Calculated properties

crystal, symmetry, case, method, remark, result
Ca4SeS3, P4/mmm, -, r²SCAN, -, distance to the next valence band 0.00 eV
Rb2BeO2, C2/m, -, r²SCAN shifted to the HSE06 gap, -, onset of direct absorption at 1 per μm 4.04 eV; computed onset above band gap 0.41 eV; onset of direct absorption at 10 per μm 5.48 eV; direct absorption at 589 nm 0.00 per μm; efficiency of an ideal solar cell 0.5 μm thick by direct absorption 0.0 %
SrNiIn6, P4/mmm, -, r²SCAN, -, unscreened plasma energy of free electrons 5.09 eV; least unscreened plasma energy over polarisations 4.38 eV; lowest plasmon 11.67 eV; plasmonic quality −ε1/ε2 at 633 nm 0.17; sunlight absorbed by an opaque piece 35 %; daylight through a 10 nm film 16 %
AlN, -, "Sn migration by the interstitial mechanism, wurtzite, charge 0", HSE, "r2SCAN's barrier changed by +0.33 eV from the smaller supercell to the larger, so it may not be converged in the cell's size; r2SCAN's value in the smaller cell, where this and the later corrections are taken, differs from the larger cell's by 0.35 eV; this method missed its lab check", migration barrier (within the (0 0 1) plane) 1.29 eV
MgHgSeS, R3m, -, r²SCAN, -, band gap's slope at 300 K (by vibrations at a fixed lattice) -0.11 meV/K; band gap's zero point shift (by vibrations at a fixed lattice) -65 meV; band gap's shift at 300 K (by vibrations at a fixed lattice) -77 meV
MgMnTe4, P2_1/c, -, r²SCAN+rVV10, -, electron mass (at 14° from [10−1]) 0.83 m_e; electron mass (along b) 0.94 m_e; electron mass (at 14° from [101]) 1.3 m_e
HfZrS2Te2, -, "neutral Te vacancy in a sheet, 36-atom cell", r²SCAN, doubtful, work function 4.8 eV
Cs3Rb2InCl6, C2/m, -, r²SCAN+rVV10, -, formation energy -2.1 eV per atom